{"compound": "Co14Ni", "space_group": "P42/mnm", "method": "PBEsol+DMFT at 600 K with a fixed double counting", "magnetic ions' share of the states at the poorer edge of the gap by DMFT, taken as 0 if there is no gap or a wide band sets it [%]": 0.00}
{"compound": "Ni2Pd4CuAg", "space_group": "P4/mmm", "system": "double counting: fixed, bands: pbesol, kelvin: 600", "method": "PBEsol+DMFT at 600 K with a fixed double counting", "magnetic ions' share of the states at the poorer edge of the gap by DMFT, taken as 0 if there is no gap or a wide band sets it [%]": 0.00}